Computed values

lutetium digermanate (Lu2Ge2O7) (space group #12); HSE06; calculated smallest direct band-gap energy E_g,dir 5.75 eV; calculated band gap in the presence of spin-orbit coupling 5.66 eV